{"compound": "LiNiRuGe", "space_group": "Pnma", "method": "DFT (PBEsol)", "minimum site-exchange energy of two unlike atoms [eV]": 0.22}
{"compound": "ReGa3", "space_group": "Pnma", "method": "DFT (r2SCAN)", "minimum site-exchange energy of two unlike atoms [eV]": 2.16}